First-principles data

Crystal, Symmetry, Theory, Calculated DD-RSH-CAM minimum direct gap minus fundamental gap [eV]
Bi3ScO6, Ia-3, DD-RSH-CAM with spin-orbit coupling, 0.11
scheelite-type lanthanum arsenate, -, DD-RSH-CAM with spin-orbit coupling, 0.00